Simulation summary

According to PET-OMat-S (machine-learned potential), SrAu2 (space group P6/mmm) has a lowest zone-centre optic mode frequency (negative when imaginary) of 45.62 cm-1.

According to SevenNet-l3i5 (machine-learned potential), V$_{2}$Pt$_{3}$Zn (space group P4/mmm) (uniaxial [001] strain of +0.75%) has a lowest zone-centre optic mode frequency (negative when imaginary) of 59.75 cm-1.

According to GGA-PBEsol, YScAg$_{2}$ (space group Fm-3m) has a lowest zone-centre optic mode frequency (negative when imaginary) of 65.48 cm-1.

According to PET-MAD-S 1.6 (machine-learned potential), ordered In$_{0.2}$Ga$_{0.2}$Al$_{0.6}$As (space group R3m) has a lowest zone-centre optic mode frequency (negative when imaginary) of 41.26 cm-1, an average lattice thermal conductivity at 300 K of 24.13 W/m-K, a lattice contribution to the thermal conductivity normal to the c axis at 300 K of 29.86 W/m-K, a phonon thermal conductivity along the c-axis at 300 K of 12.67 W/m-K and a directionally averaged lattice thermal conductivity at 300 K without isotope scattering of 24.27 W/m-K.

At the Stillinger-Weber (force field) level, ordered HgS$_{0.25}$Te$_{0.75}$ (space group P3m1) shows a lowest zone-centre optic mode frequency (negative when imaginary) of 26.81 cm-1.

At the DFT-LDA level, WMoIrCo (space group Pmmm) shows a lowest zone-centre optic mode frequency (negative when imaginary) of 128.7 cm-1.

At the GGA-PBEsol level, Ti$_{2}$GaN (space group R-3m) shows a lowest zone-centre optic mode frequency (negative when imaginary) of 133.2 cm-1, a basal-plane resistivity due to electron-phonon scattering at 300 K of 21.85 μΩ cm, a ρ$_{ph}$(300 K) along c of 21.49 μΩ cm, an electron-phonon mass enhancement parameter λ of 0.277 and a 300 K electron mean free path of 8.486 nm.

According to GGA-PBEsol, HfAu$_{4}$ (space group I4/m) has a lowest zone-centre optic mode frequency (negative when imaginary) of 78.50 cm-1.

At the rigid-ion Morse (force field) level, Zn5NiO6 (space group C2/m) shows a lowest zone-centre optic mode frequency (negative when imaginary) of 157.2 cm-1.

At the PET-OMat-S (machine-learned potential) level, ordered Mg$_{0.5}$Cd$_{0.5}$GeAs$_{2}$ (space group I-4) shows a lowest zone-centre optic mode frequency (negative when imaginary) of 50.82 cm-1.

At the r²SCAN level, Hg2Pb2AsP2Sb (space group C2) (on the lattice of Cd2Pb2AsP2Sb) shows a lowest zone-centre optic mode frequency (negative when imaginary) of 25.01 cm-1.

At the GGA-PBEsol level, NaAgGa2S2Te2 (space group C2) shows a lowest zone-centre optic mode frequency (negative when imaginary) of 40.99 cm-1.

According to GGA-PBEsol, Zn$_{2}$Ga$_{2}$Sn$_{2}$BiSb$_{5}$ (space group C2) has a lowest zone-centre optic mode frequency (negative when imaginary) of 33.60 cm-1.

According to PET-OMat-S (machine-learned potential), Cu$_{2}$ZnSnSeTe$_{3}$ (space group Cm) ((001) in-plane biaxial strain of +3%, no out-of-plane cell relaxation) has a lowest zone-centre optic mode frequency (negative when imaginary) of 53.48 cm-1.

According to GGA-PBEsol, Mg2Cd2S3Se (space group P3m1) has a lowest zone-centre optic mode frequency (negative when imaginary) of 31.60 cm-1, an average ε$_{∞}$ of 5.331, an average lattice thermal conductivity at 300 K of 8.089 W/m-K, a lattice contribution to the thermal conductivity normal to the c axis at 300 K of 9.635 W/m-K, a phonon thermal conductivity along the c-axis at 300 K of 4.997 W/m-K and a directionally averaged lattice thermal conductivity at 300 K without isotope scattering of 8.365 W/m-K.

At the SevenNet-0 (machine-learned potential) level, Al$_{3}$N$_{2}$P (space group P3m1) shows a lowest zone-centre optic mode frequency (negative when imaginary) of 62.87 cm-1.